Task: estimate the r2SCAN meta-GGA result for the chromium gallium germanide Cr$_2$GaGe [P2$_1$].
Answer: volume of the unit cell 119.5 Å³ and number of atoms in the cell 8

Q: What does r2SCAN meta-GGA give for La2Co2Ag [P4/mbm]?
A: The volume of the conventional unit cell is 225.0 Å³ and the number of formula units Z is 2.

Task: estimate the DFT (PBE) result for the cesium silver arsenide Cs$_3$Ag$_3$As$_2$ [R$\bar{3}$m].
Answer: unit cell volume (hexagonal axes) 833.0 Å³, number of formula units Z 3 and volume per atom 34.71 Å³

Q: What does r2SCAN meta-GGA give for intermetallic Pd$_5$Pt$_2$ [C2/m]?
A: The volume of the conventional unit cell (Z = 2) is 210.6 Å³ and the volume per atom is 15.04 Å³.

Q: What does r2SCAN+D3(BJ) give for Ta$_2$Se$_8$ICl [P1]?
A: The unit cell volume (12 atoms) is 307.8 Å³.

Task: estimate the DFT-LDA result for the gold gallium selenide AuGaSe$_2$ [P3m1].
Answer: unit cell volume (4 atoms) 97.74 Å³

Task: estimate the DFT (PBEsol) result for InLi$_2$BS$_4$ [Fmm2].
Answer: unit cell volume 583.2 Å³ and number of atoms in the cell 32

Q: What does r2SCAN+D3(BJ) give for Al$_2$SeSCl$_2$ [Pm]?
A: The unit cell volume is 146.3 Å³, the number of formula units Z is 1 and the volume per atom is 24.38 Å³.

Task: estimate the DFT (PBEsol) result for intermetallic BaAgGa$_3$ [I$\bar{4}$m2].
Answer: unit cell volume 220.5 Å³ and number of atoms in the cell 10

Q: What does r2SCAN meta-GGA give for Sc$_2$BaSi$_3$O$_{10}$ [P2$_1$/m]?
A: The cell volume (32 atoms) is 398.1 Å³ and the volume per atom is 12.44 Å³.

Task: estimate the MACE-MPA-0 (machine-learned potential) result for the chromium niobium vanadium oxide Cr$_2$NbVO$_8$ [P2/m].
Answer: cell volume V (Z = 1) 129.6 Å³ and volume per atom 10.80 Å³

Task: estimate the r2SCAN meta-GGA result for the barium platinum gold phosphide Ba$_3$PtAu$_2$P$_3$ [R32].
Answer: unit cell volume (hexagonal axes) 683.2 Å³ and number of atoms in the cell 27

Q: What does PBEsol, at 300 K with vibrations, on the crystal relaxed again in that give for the vanadium oxide V$_6$O$_{13}$ [C2/m]?
A: The unit cell volume (Z = 2) is 430.2 Å³ and the volume per atom is 11.32 Å³.

Task: estimate the PET-OMat-S (machine-learned potential) result for InAl$_3$AsBi$_3$ [Amm2].
Answer: volume of the unit cell (Z = 2) 519.2 Å³

Task: estimate the revPBE result for the tantalum niobium nitride Ta$_2$NbN$_3$ [P$\bar{6}$].
Answer: conventional cell volume (6 atoms) 70.22 Å³

Task: estimate the DFT-LDA result for the hafnium tin oxide HfSnO$_4$ [Cmmm].
Answer: volume of the unit cell 143.4 Å³ and number of formula units Z 2

Q: What does HSE06 hybrid DFT give for intermetallic Nb$_3$RuMo$_4$ [P4/mmm]?
A: The unit cell volume is 128.0 Å³ and the number of atoms in the cell is 8.

Q: What does HSE06 hybrid DFT give for the hafnium titanium oxide Hf$_3$Ti$_7$O$_{20}$ [P2/c]?
A: The conventional cell volume (60 atoms) is 634.8 Å³.

Task: estimate the r2SCAN+D3(BJ) result for monoclinic InSe.
Answer: volume of the unit cell 214.9 Å³, number of formula units Z 4 and volume per atom 26.86 Å³

Task: estimate the HSEsol result for the lithium silver iodide Li$_4$AgI$_5$ [I$\bar{4}$].
Answer: cell volume (Z = 2) 641.4 Å³ and volume per atom 32.07 Å³

Task: estimate the DFT (PBEsol) result for Pb$_2$GeO$_4$ [Pmc2$_1$].
Answer: volume of the unit cell (Z = 4) 476.6 Å³

Q: What does r2SCAN meta-GGA give for the iron silicide Fe$_7$Si [I4/mmm] (remark: doubtful)?
A: The unit cell volume (16 atoms) is 184.5 Å³.

Task: estimate the HSE06 hybrid DFT result for the cesium sodium bromide CsNaBr$_2$ [P4/nmm].
Answer: cell volume V (8 atoms) 316.3 Å³

Q: What does DFT (PBEsol) give for the lithium copper bromide LiCuBr$_2$ [Pmn2$_1$]?
A: The unit cell volume (8 atoms) is 184.2 Å³.

Task: estimate the MACE-MPA-0 (machine-learned potential) result for La2In2SiGe3 [P3m1].
Answer: unit cell volume 199.6 Å³ and number of formula units Z 1

Q: What does r2SCAN0 give for Rb$_3$TaO$_5$ [P2$_1$/c]?
A: The unit cell volume is 778.0 Å³ and the number of formula units Z is 4.

Task: estimate the r2SCAN+rVV10 result for Sr2CdF6 [I4/mmm].
Answer: volume of the conventional unit cell (Z = 2) 267.7 Å³ and volume per atom 14.87 Å³

Q: What does r2SCAN meta-GGA give for Al$_2$BaSiO$_6$ [R32]?
A: The unit cell volume (hexagonal axes) is 910.2 Å³, the number of formula units Z is 6 and the volume per atom is 15.17 Å³.

Q: What does MACE-MPA-0 (machine-learned potential) give for the sodium cadmium zirconium oxide Na$_2$CdZrO$_4$ [I$\bar{4}$]?
A: The unit-cell volume (16 atoms) is 268.1 Å³.

Task: estimate the DFT (PBEsol) result for rhombohedral Bi [R$\bar{3}$m].
Answer: unit cell volume (hexagonal axes) 206.5 Å³, number of atoms in the cell 6 and volume per atom 34.42 Å³

Q: What does PET-OMat-S (machine-learned potential) give for the calcium tin oxide CaSnO$_3$ [R$\bar{3}$]?
A: The conventional cell volume (hexagonal axes) is 415.9 Å³ and the number of atoms in the cell is 30.

Q: What does r2SCAN meta-GGA give for Be$_3$Ge$_2$SiAs$_6$ [Fdd2]?
A: The unit cell volume (Z = 8) is 1871 Å³.